Computed values

r2SCAN+rVV10 run on (NO₂)SbF₆ (space group Cmmm) finished: average volume per atom = 13 Å3/atom
DFT-r2SCAN run on Ba₂YMoO₆ (space group Fm-3m) finished: K_0 = 149 GPa
DFT-r2SCAN run on Ca2PdCuN (space group P4/mmm) finished: average volume per atom = 18 Å3/atom
r2SCAN+rVV10 with HSE06 band edges run on 2H-WS2 (space group P63/mmc), Re on W's site, in the growth that favours it most finished: formation energy at the VBM for charge state +1 = 0.07 eV, formation energy at the VBM for charge state -1 = 2.62 eV
PBEsol+DMFT run on Ba₂LaTi₃O₉ (space group P2/m), hafnium on the titanium site (site 2 of 2), site fraction 1/6 finished: largest persistent d-electron local moment in the paramagnet = 0.648 μ_B, max. instantaneous d moment = 1.382 μ_B
DFT-HSE06 run on TbAgPb (space group P6₃mc), electrons in the conduction band finished: maximum PF/τ at 300 K = 1.6 ×10¹⁰ W/(m K² s), maximum PF/τ at 600 K = 6.3 ×10¹⁰ W/(m K² s), maximum PF/τ at 900 K = 12 ×10¹⁰ W/(m K² s)
DFT-r2SCAN run on MgNiIn (space group Pnma) finished: unscreened Drude plasma energy = 4.45 eV, minimum unscreened plasma energy over polarizations = 3.77 eV, lowest bulk plasmon energy = 12.40 eV, Q_LSP (−ε′/ε″) at 633 nm = 0.51, solar absorptance at zero transmittance = 39 %, fraction of daylight transmitted by a 10-nm-thick film = 35 %
DFT-r2SCAN run on Ba₃GaN₃ (space group P6₃/m) finished: Fröhlich polaron constant α of conduction electrons = 0.991, electron polaron stabilization energy = 41 meV, e⁻ polaron eff. mass = 0.32 m_e, mean energy of the longitudinal polar phonons = 41 meV
DFT-r2SCAN run on ordered Hg₀.₅Zn₀.₅O (space group Pna2₁) finished: avg. on-site spring constant k of Hg = 222 N/m, avg. on-site spring constant k of Zn = 177 N/m, avg. on-site spring constant k of O = 193 N/m
r2SCAN+rVV10 run on film of hexagonal LaCu₂(0001) on hexagonal Al₅C₃N(0001) (remark: this method failed a lab check: work of separation) finished: separation work = 1.49 J m⁻²
PET-OMAD-S (machine-learned potential) run on TaTi₃Si₄C₈ (space group R3m), pressure: 6 GPa finished: average volume per atom = 11 Å3/atom
DFT-r2SCAN run on Hf4Ru5Al (space group P4/mmm) finished: calculated energy gap = 0.0 eV